Calculated properties

compound; space group; theory; remark; result
Mg2ZnP2; P3m1; r²SCAN + spin-orbit coupling; -; intrinsic thermopower at 900 K -402 uV/K
Ba2Ca2SSb2; I4/mmm, No. 139; HSE06 + spin-orbit coupling; -; "intrinsic Seebeck coefficient along the a axis at 600 K -146 uV/K; intrinsic Seebeck coefficient along the a axis at 900 K -153 uV/K"
BaAg2SnSe4; I222; r²SCAN + spin-orbit coupling; The undoped crystal's own electrons and holes change the coefficient by 10 μV/K or more up to 10¹⁸ per cm³ at 600 K and up to 10¹⁹ at 900 K, and the second set's often at heavier doping and lower temperature too. Those values hang on the gap, and on giving electrons and holes the same relaxation time. r2SCAN usually makes a gap too narrow. HSE06 gives these bands a gap of 0.88 eV; "intrinsic thermopower at 300 K -111 uV/K; intrinsic thermopower at 600 K -47 uV/K; intrinsic thermopower at 900 K 8 uV/K"
AgCu2PSe4; I-42m; HSE06 + spin-orbit coupling; -; "intrinsic Seebeck coefficient along the a axis at 600 K -556 uV/K; intrinsic Seebeck coefficient along the a axis at 900 K -318 uV/K; intrinsic Seebeck coefficient along the c axis at 600 K -562 uV/K; intrinsic Seebeck coefficient along the c axis at 900 K -302 uV/K"
2H-SnS2; P-3m1; r²SCAN + spin-orbit coupling; -; "intrinsic Seebeck coefficient along the a axis at 900 K -747 uV/K; intrinsic Seebeck coefficient along the c axis at 900 K 343 uV/K"
Ba2N4TiZr; P4mm, No. 99; r²SCAN + spin-orbit coupling; The undoped crystal's own electrons and holes change the coefficient by 10 μV/K or more up to 10¹⁸ per cm³ at 900 K, and the second set's often at heavier doping and lower temperature too. Those values hang on the gap, and on giving electrons and holes the same relaxation time. r2SCAN usually makes a gap too narrow. HSE06 gives these bands a gap of 1.86 eV; "intrinsic thermopower at 600 K -406 uV/K; intrinsic thermopower at 900 K -260 uV/K"
In3S8TiY3; R-3m, No. 166; HSE06 + spin-orbit coupling; -; "intrinsic thermopower at 300 K 217 uV/K; intrinsic thermopower at 600 K 154 uV/K; intrinsic thermopower at 900 K 137 uV/K"
Ag2Ga2Se3Te; C2, No. 5; r²SCAN + spin-orbit coupling; The undoped crystal's own electrons and holes change the coefficient by 10 μV/K or more up to 10¹⁸ per cm³ at 900 K, and the second set's often at heavier doping and lower temperature too. Those values hang on the gap, and on giving electrons and holes the same relaxation time. r2SCAN usually makes a gap too narrow. HSE06 gives these bands a gap of 1.29 eV; "intrinsic Seebeck coefficient along the direction of highest electrical conductivity at 600 K -447 uV/K; intrinsic Seebeck coefficient along the direction of highest electrical conductivity at 900 K -338 uV/K; Seebeck coefficient α without doping (second most conductive axis, T = 600 K) -491 uV/K; Seebeck coefficient α without doping (second most conductive axis, T = 900 K) -343 uV/K; Seebeck coefficient S of the undoped material at 600 K along the principal axis of lowest conductivity -502 uV/K; Seebeck coefficient S of the undoped material at 900 K along the principal axis of lowest conductivity -343 uV/K"
GeSi3; P-4m2, No. 115; HSE06 + spin-orbit coupling; -; "intrinsic Seebeck coefficient along the a axis at 600 K 246 uV/K; intrinsic Seebeck coefficient along the a axis at 900 K 144 uV/K; intrinsic Seebeck coefficient along the c axis at 600 K -111 uV/K; intrinsic Seebeck coefficient along the c axis at 900 K -27 uV/K"
osmium digermanide; C2/m, No. 12; HSE06 + spin-orbit coupling; -; "Seebeck coefficient S of the undoped material at 300 K along the principal axis of lowest conductivity -191 uV/K; Seebeck coefficient S of the undoped material at 600 K along the principal axis of lowest conductivity -129 uV/K; Seebeck coefficient S of the undoped material at 900 K along the principal axis of lowest conductivity -96 uV/K"
As2K2Pt; Cmcm, No. 63; r²SCAN + spin-orbit coupling; The undoped crystal's own electrons and holes change the coefficient by 10 μV/K or more up to 10¹⁸ per cm³ at 300 K, up to 10²⁰ at 600 K and up to 10²⁰ at 900 K, and the second set's often at heavier doping and lower temperature too. Those values hang on the gap, and on giving electrons and holes the same relaxation time. r2SCAN usually makes a gap too narrow. HSE06 gives these bands a gap of 0.86 eV; "intrinsic Seebeck coefficient along the c axis at 300 K 644 uV/K; intrinsic Seebeck coefficient along the c axis at 600 K 385 uV/K; intrinsic Seebeck coefficient along the c axis at 900 K 289 uV/K"
tin triphosphide; R-3m, No. 166; HSE06 + spin-orbit coupling; -; "intrinsic thermopower at 300 K 2 uV/K; intrinsic thermopower at 600 K 5 uV/K; intrinsic thermopower at 900 K 7 uV/K"
CdHg2Se2Te; Cmc21, No. 36; HSE06 + spin-orbit coupling; -; "intrinsic Seebeck coefficient along the a axis at 300 K -430 uV/K; intrinsic Seebeck coefficient along the a axis at 600 K -215 uV/K; intrinsic Seebeck coefficient along the a axis at 900 K -153 uV/K; undoped b-axis Seebeck coefficient at 300 K -419 uV/K; undoped b-axis Seebeck coefficient at 600 K -213 uV/K; undoped b-axis Seebeck coefficient at 900 K -152 uV/K"
Sr2Bi3; Pnna; r²SCAN + spin-orbit coupling; The undoped crystal's own electrons and holes change the coefficient by 10 μV/K or more up to 10²¹ per cm³ at 300 K, up to 10²¹ at 600 K and up to 10²¹ at 900 K, and the second set's often at heavier doping and lower temperature too. Those values, of which some even have their sign reversed, hang on the overlap, and on giving electrons and holes the same relaxation time. r2SCAN can close a real gap. HSE06 gives these bands no gap; "intrinsic thermopower at 300 K -8 uV/K; intrinsic thermopower at 600 K -14 uV/K; intrinsic thermopower at 900 K -18 uV/K"
rhodium diantimonide; P21/c, No. 14; HSE06 + spin-orbit coupling; -; "intrinsic Seebeck coefficient along the direction of highest electrical conductivity at 300 K 19 uV/K; intrinsic Seebeck coefficient along the direction of highest electrical conductivity at 600 K 12 uV/K; intrinsic Seebeck coefficient along the direction of highest electrical conductivity at 900 K -21 uV/K; Seebeck coefficient α without doping (second most conductive axis, T = 300 K) -19 uV/K; Seebeck coefficient α without doping (second most conductive axis, T = 600 K) -43 uV/K; Seebeck coefficient α without doping (second most conductive axis, T = 900 K) -2 uV/K"
LuPdAs; P-62m; r²SCAN + spin-orbit coupling; The undoped crystal's own electrons and holes change the coefficient by 10 μV/K or more up to 10²⁰ per cm³ at 300 K, up to 10²¹ at 600 K and up to 10²¹ at 900 K, and the second set's often at heavier doping and lower temperature too. Those values, of which some even have their sign reversed, hang on the overlap, and on giving electrons and holes the same relaxation time. r2SCAN can close a real gap. HSE06 gives these bands no gap; "intrinsic Seebeck coefficient along the a axis at 300 K -14 uV/K; intrinsic Seebeck coefficient along the a axis at 600 K -8 uV/K; intrinsic Seebeck coefficient along the a axis at 900 K -9 uV/K; intrinsic Seebeck coefficient along the c axis at 300 K -2 uV/K; intrinsic Seebeck coefficient along the c axis at 600 K 3 uV/K; intrinsic Seebeck coefficient along the c axis at 900 K 2 uV/K"
CuPt-ordered AsGa2P; -; HSE06 + spin-orbit coupling; -; intrinsic thermopower at 900 K -320 uV/K
In3ScTe6Y2; C2/m, No. 12; r²SCAN + spin-orbit coupling; The undoped crystal's own electrons and holes change the coefficient by 10 μV/K or more up to 10¹⁹ per cm³ at 300 K, up to 10¹⁹ at 600 K and up to 10²⁰ at 900 K, and the second set's often at heavier doping and lower temperature too. Those values, of which some even have their sign reversed, hang on the overlap, and on giving electrons and holes the same relaxation time. r2SCAN can close a real gap. HSE06 gives these bands no gap; "intrinsic thermopower at 300 K -32 uV/K; intrinsic thermopower at 600 K -13 uV/K; intrinsic thermopower at 900 K 2 uV/K"
Na3As-type trisodium phosphide; -; HSE06 + spin-orbit coupling; -; "intrinsic Seebeck coefficient along the a axis at 600 K -708 uV/K; intrinsic Seebeck coefficient along the a axis at 900 K -443 uV/K; intrinsic Seebeck coefficient along the c axis at 600 K -863 uV/K; intrinsic Seebeck coefficient along the c axis at 900 K -571 uV/K"
CuScSi; P-62m, No. 189; r²SCAN + spin-orbit coupling; The undoped crystal's own electrons and holes change the coefficient by 10 μV/K or more up to 10²¹ per cm³ at 300 K, up to 10²¹ at 600 K and up to 10²¹ at 900 K, and the second set's often at heavier doping and lower temperature too. Those values, of which some even have their sign reversed, hang on the overlap, and on giving electrons and holes the same relaxation time. r2SCAN can close a real gap. HSE06 gives these bands no gap; "intrinsic Seebeck coefficient along the a axis at 300 K -7 uV/K; intrinsic Seebeck coefficient along the a axis at 600 K -8 uV/K; intrinsic Seebeck coefficient along the a axis at 900 K 0 uV/K; intrinsic Seebeck coefficient along the c axis at 300 K -9 uV/K; intrinsic Seebeck coefficient along the c axis at 600 K -13 uV/K; intrinsic Seebeck coefficient along the c axis at 900 K -8 uV/K"
LaAs2; P21/c; r²SCAN + spin-orbit coupling; The undoped crystal's own electrons and holes change the coefficient by 10 μV/K or more up to 10¹⁸ per cm³ at 300 K, up to 10¹⁹ at 600 K and up to 10²⁰ at 900 K, and the second set's often at heavier doping and lower temperature too. Those values, of which some even have their sign reversed, hang on the gap, and on giving electrons and holes the same relaxation time. r2SCAN usually makes a gap too narrow. HSE06 gives these bands a gap of 0.37 eV; "Seebeck coefficient S of the undoped material at 300 K along the principal axis of lowest conductivity -301 uV/K; Seebeck coefficient S of the undoped material at 600 K along the principal axis of lowest conductivity -144 uV/K; Seebeck coefficient S of the undoped material at 900 K along the principal axis of lowest conductivity -77 uV/K"
beta-zirconium monosilicide; Cmcm, No. 63; HSE06 + spin-orbit coupling; -; "intrinsic Seebeck coefficient along the c axis at 300 K -9 uV/K; intrinsic Seebeck coefficient along the c axis at 600 K -17 uV/K; intrinsic Seebeck coefficient along the c axis at 900 K -24 uV/K"
Cu2HgSe4Si; I-42m, No. 121; r²SCAN + spin-orbit coupling; The undoped crystal's own electrons and holes change the coefficient by 10 μV/K or more up to 10¹⁸ per cm³ at 300 K, up to 10¹⁹ at 600 K and up to 10²⁰ at 900 K, and the second set's often at heavier doping and lower temperature too. Those values, of which some even have their sign reversed, hang on the gap, and on giving electrons and holes the same relaxation time. r2SCAN usually makes a gap too narrow. HSE06 gives these bands a gap of 0.88 eV; "intrinsic Seebeck coefficient along the a axis at 300 K -266 uV/K; intrinsic Seebeck coefficient along the a axis at 600 K -135 uV/K; intrinsic Seebeck coefficient along the a axis at 900 K -121 uV/K; intrinsic Seebeck coefficient along the c axis at 300 K -257 uV/K; intrinsic Seebeck coefficient along the c axis at 600 K -118 uV/K; intrinsic Seebeck coefficient along the c axis at 900 K -75 uV/K"
In3O7V; Cmcm, No. 63; r²SCAN + spin-orbit coupling; -; "intrinsic Seebeck coefficient along the a axis at 900 K 83 uV/K; undoped b-axis Seebeck coefficient at 900 K -148 uV/K; intrinsic Seebeck coefficient along the c axis at 900 K -751 uV/K"